Calculated properties

crystal  symmetry  functional  result
Ni5Pt2Sb  Fmmm  DFT-r2SCAN  formation energy relative to the convex hull 79 meV per atom; cohesive energy (E_coh) 4.73 eV/atom; electronic density of states at the Fermi level N(EF) 1.16 per eV per atom; γ_band 21.84 mJ/(mol K²); density 12.95 g/cm^3; formation energy with SOC -0.081 eV/atom
SrCa5Cd3  P63/mcm  DFT-r2SCAN  formation energy relative to the convex hull 54 meV per atom; cohesive energy (E_coh) 1.92 eV/atom; electronic density of states at the Fermi level N(EF) 0.76 per eV per atom; γ_band 16.11 mJ/(mol K²); density 3.48 g/cm^3